Calculated properties

With GGA-PBEsol, we obtain for Rh2Ir3Pt3 (C222) a volume of the unit cell (16 atoms) of 228.0 Å³.

With HSE, we obtain for SrCaCd4O6 (C2) a conventional cell volume of 329.9 Å³ and a number of formula units Z of 2.

Calculations on TlBaI3 (R-3) with r2SCAN+rVV10 yield a unit cell volume (hexagonal axes, 30 atoms) of 1501 Å³.

Calculations on Sr2SnTiO6 (Amm2) with MACE-MPA-0 (machine-learned potential) yield a volume of the unit cell (20 atoms) of 263.3 Å³.